Simulation summary

When Ir3Fe2 (R-3m, rhombohedral) is calculated with r²SCAN, the gain of a spin spiral over the lowest collinear order is 0.0 meV per magnetic atom, the angle from collinear of the spiral's nearest spins that turn is 0.00 ° and the twist of the spin spiral is 0 ° per nm.
When Mn6O6TeF6 (R-3, rhombohedral) is calculated with r²SCAN, the gain of a spin spiral over the lowest collinear order is 0.5 meV per magnetic atom, the twist of the spin spiral is 207 ° per nm and the period of the spin spiral is 17 Å.